At the r²SCAN level, ZrRuCoAl in F-43m (on the lattice of ZrRuCoGa) shows a net magnetic moment μ of 0.0 μB per atom.